Calculated properties

[r²SCAN] Ca2Al2O5 (C2A) (Fmmm, no. 69): volume = 11.4 Å³ per atom